Simulation summary

TiCrAs [P-62m] / r2SCAN meta-GGA / largest atomic moment: 2.55 μB / magnetisation: 0.55 T / size of the spin polarisation at Fermi level: 51 % / lead of parallel spins over the best other order: 39 meV per magnetic atom